Simulation summary

When Nb2AlC MAX phase [P63/mmc] is calculated with DFT-PBE, the electronic density of states near the Fermi level (within about 0.2 eV) is 0.394 states/eV per atom.
When MoCoCu2 [P4mm] (on the lattice of TiCoCu2) is calculated with DFT-PBEsol, the electronic density of states near the Fermi level (within about 0.2 eV) is 1.127 states/eV per atom, the Fermi velocity averaged over the Fermi surface is 1.707 10⁵ m/s, the DOS spin polarization near E_F is -4.53 %, the largest local spin magnetic moment μ_spin is 0.106 Bohr magnetons, the direction-averaged ω_p is 3.383 eV and the ħω_p,ab is 3.145 eV.
When MgAu8Sb [P4/m] is calculated with r²SCAN+rVV10, the B_0 is 137 GPa.
We ran DFT-HSE06 on ordered RbI0.25Br0.75 [Pm-3m] and found that its calculated direct band gap is 5.21 eV.
We ran r²SCAN+rVV10 on Ba2BiInTe5 [Cmc21] and found that its B_0 is 33 GPa.
When Tl3(BH4)Cl2 [P3m1] is calculated with DD-r²SCANH with spin-orbit coupling, the bandgap difference (lowest direct − fundamental, DD-r2SCANH) is 0.02 eV.
When InS [R-3m] is calculated with DFT-r2SCAN, the calculated direct band gap is 1.13 eV. Experiment gives InS (β, orthorhombic) a smallest direct gap of 2.58 eV.
We ran DFT-r2SCAN on RbSrPd4 [F-43m] and found that its net spin moment is 0.0 μB/atom.
We ran DFT-r2SCAN on LiY2CuSn2 [P3m1] and found that its theoretical density is 6.04 g cm⁻³, its energy above the convex hull of competing phases is 19 meV/atom, its E_coh is 4.08 eV per atom and its density of states at the Fermi level is 0.12 per eV per atom.
We ran r²SCAN+U on KCoO2 [R-3c] and found that its theoretical density is 3.03 g cm⁻³ and its energy above the convex hull of competing phases is 180 meV/atom. When KCoO2 (tetragonal, P4/nmm) is measured, the density is 3.65 g/cm³ (powder, directly measured, not X-ray density).
When TiC2 [P6/mmm] is calculated with DFT-PBEsol, the minimum optical phonon frequency ω_min at the Γ point (imaginary modes negative) is -443.0 cm⁻¹.
When MoFeP2 [P63/mmc] is calculated with DFT-r2SCAN, the largest local moment is 1.81 Bohr magnetons, the μ_0M is 0.00 T, the absolute value of the spin polarization at E_F is 0.0 % and the energy gain of the FM state over the most stable alternative spin configuration is -10 meV per magnetic atom.
When ordered Ba0.5Sr0.5S [R-3m] is calculated with HSEsol, the calculated direct band gap is 3.36 eV, the theoretical density is 4.11 g cm⁻³ and the energy above the convex hull of competing phases is 13 meV/atom.
We ran DFT-PBEsol on HfVSe4 [P2/m] (-1.5% biaxial strain in the (100) plane) and found that its net spin moment is 0.2 μB/atom.
When 1T-SnSe2 is calculated with PBE0@PBE, the calculated minimum direct energy gap is 2.120 eV. As measured, it has a smallest direct gap of 1.62 eV (CdI2 type (C6), direct transition, optical absorption).
We ran DFT-r2SCAN on Ac3Cu2Ge4 [C2/m] and found that its B_0 is 77 GPa.